r²SCAN+rVV10 with HSE06 band edges gives H_i in potassium beryllium phosphide (K4BeP2) [R-3m] (in the growth that favours it most) (remark: further charges may be stable) an energy of defect formation with the Fermi level at the gap centre of 1.04 eV.

DFT (r2SCAN) predicts that K3Au5In [Imma] has a DOS at EF with SOC of 0.29 per eV per atom.

DFT (r2SCAN) predicts that the Ca-Mg-Zn compound CaMgZn17 [R3m] has an imaginary dielectric function ε2 (interband only) at 0.5 eV of 189, an imaginary dielectric function ε2 (interband only) at 0.75 eV of 101, an imaginary dielectric function ε2 (interband only) at 1 eV of 53, an imaginary dielectric function ε2 (interband only) at 1.25 eV of 38, an imaginary dielectric function ε2 (interband only) at 1.5 eV of 38 and an imaginary dielectric function ε2 (interband only) at 2 eV of 34.

r²SCAN with HSE06 band edges predicts that Mg on Cu's site in delafossite LaCuO2 [R-3m] (in the growth that favours it most) has an energy of defect formation with the Fermi level at the gap centre of 2.76 eV.

HSE06 with spin–orbit coupling gives free holes in mercury sulfide (HgS) [P63/m] a Seebeck coefficient (1e+18 cm⁻³ doping, 900 K) of 330 μV K⁻¹, a Seebeck coefficient (1e+19 cm⁻³ doping, 900 K) of 365 μV K⁻¹, a Seebeck coefficient (1e+20 cm⁻³ doping, 900 K) of 182 μV K⁻¹ and a Seebeck coefficient (1e+21 cm⁻³ doping, 900 K) of 48 μV K⁻¹.

DFT (r2SCAN) gives La3Al2Sn2 [Immm] a plasma frequency of 2.04 eV, a root-mean-square Fermi velocity of 3.40 ×10⁵ m/s, a product of resistivity and mean free path of 44.4 ×10⁻¹⁶ Ω m², a min. plasma freq. of 0.78 eV, a Drude plasma energy (maximum over directions) of 3.08 eV and an electrical resistivity times electron mean free path (ρ·λ) for transport along the best axis of 21.3 ×10⁻¹⁶ Ω m².

DFT (r2SCAN) predicts that the Ta-Nb-Co compound Ta5Nb2Co6 [R-3m] has a dNN(Co–Co) of 2.42 Å, a shortest Ta–Co distance of 2.54 Å, a dNN(Ta–Ta) of 2.64 Å and a shortest Ta–Nb distance of 2.74 Å.

SevenNet-0 (machine-learned potential) gives neutral V_Al (site 3 of 3) in ordered Ga0.5Al0.5As [P3m1] (36-atom cell, from the pure elements) an E_f of 2.6 eV.